Simulation summary

crystal; method; Curie temperature [K]; mean field temperature [K]; Curie Weiss temperature [K]; magnon bandwidth [meV]
rhombohedral double perovskite IrLaBa₂O₆; r2SCAN; 221; 281; 281; 99